At the r²SCAN level, FrNa2Be6(BO3)5 [C2] shows an energy above hull of 5 meV/atom, a density of 3.16 g/cm³ and a formation energy with spin-orbit coupling of -2.704 eV/atom.
According to r²SCAN, Ba3ReO5Cl2 [Cmcm] has an energy above hull of 0.0 meV/atom, a cohesive energy of 5.47 eV/atom, a density of 5.34 g/cm³ and a formation energy with spin-orbit coupling of -2.696 eV/atom.
According to r²SCAN, TiFeCoGa [F-43m] has an energy above hull of 43 meV/atom, a cohesive energy of 4.58 eV/atom and a density of 8.09 g/cm³.
According to r2SCAN+rVV10, C6H5O2N [P-1] has an energy above hull of 211 meV/atom, a cohesive energy of 5.20 eV/atom and a density of 1.61 g/cm³.